Simulation summary

## Pu₂VCl₈ (C2/m, no. 12)
r2SCAN+U+rVV10 results
hole mass within layers: 5.6 m_e
hole density of states mass: 6.6 m_e
effective density of valence states at 300 K: 4.2e+20 per cm³
distance to the next valence band of its spin: 0.07 eV
distance to the valence top of the other spin: 2.04 eV